With MACE-MPA-0 (machine-learned potential), we obtain for Ru3Ir [Pmmn, #59] a formation energy of 0.0 eV/atom.
With r²SCAN with HSE06 band edges, we obtain for Va_Na in NaRhZrO4 [Imma, #74] (remark: further charges may be stable) a unpaired electrons (charge 0) of 1 and a unpaired electrons (charge -1) of 0.00.
Calculations on a vanadium-for-Zn substitution in Y2ZnSe4 [Fd-3m, #227] (under the most favorable growth conditions for the defect) with r²SCAN+rVV10 with HSE06 band edges (remark: further charges may be stable) yield a formation energy with Fermi level at valence band top (charge +3) of 0.10 eV, a formation energy with Fermi level at valence band top (charge +2) of -0.14 eV and a formation energy with Fermi level at valence band top (charge +1) of -0.23 eV.
Calculations on B4 magnesium selenide with r²SCAN+rVV10 yield a volume of 26 Å³/atom.
With r²SCAN with HSE06 band edges, we obtain for N_O in YAM (yttrium aluminium monoclinic) (reduced coordinates (0.11, 0.74, 0.54), position 4e) a zero phonon line (electron capture at charge 0) of 3.66 eV, a relaxation energy (electron capture at charge 0) of 1.45 eV, a mean phonon energy (electron capture at charge 0) of 56 meV, a lower bound on the Huang Rhys factor (electron capture at charge 0) of 25.8 and an emission peak if radiative (electron capture at charge 0) of 2.21 eV.
With DFT (r2SCAN), we obtain for Y2TiAlN [P4/mmm] an interband ε2 (3 eV) of 14 and an interband ε2 (5 eV) of 5.7.
Calculations on V substituting for Cd in CdIn2O4 [I41/amd] (1 in 4) with hybrid DFT (HSE06) (remark: doubtful: the moment doesn't fit the electron count, so bands are partly filled on this k-mesh) yield a computed widest gap near the Fermi level of 1.335 eV, a computed gap between filled and empty levels of 0.000 eV, a net spin moment of the cell of 2.5 μB and a largest spin moment on one atom of 1.964 μB.
Calculations on Ag(NH3)Br [P21/m, #11] with r²SCAN+rVV10 yield a field gradient Vzz (Ag) of -18.5 ×10²¹ V/m², a field gradient's asymmetry (Ag) of 0.33, a field gradient Vzz (N) of -4.88 ×10²¹ V/m², a field gradient's asymmetry (N) of 0.04, a quadrupole coupling size (N) of 2.41 MHz and a highest NQR line (N) of 1.83 MHz.
With DFT (r2SCAN), we obtain for HfRu2Zn [P4/mmm, #123] a volume of 15 Å³/atom.
Calculations on Li_Zn in zinc pyroarsenate (Zn2As2O7) [C2/c, #15] (site (0.18, 0.31, 0.71), multiplicity 8, Wyckoff letter f) with r²SCAN with HSE06 band edges (remark: further charges may be stable) yield a unpaired electrons (charge 0) of 1 and a unpaired electrons (charge -1) of 0.00.
With r²SCAN+rVV10, we obtain for PrB3O6 [C2/c] a formation energy of -3.0 eV/atom.
Calculations on Zr2TaW2C3(112) surface [I4/mmm, #139] with DFT (r2SCAN) yield a work function of 3.5 eV.